Formula, Method, Remark, Mean nearest-neighbour bond distance [Å], per-atom formation energy [eV/atom]
amorphous SiBBaOx (Si:B:Ba = 40:36:24), r2SCAN+rVV10, a learned potential made the glass, 2.056, -2.917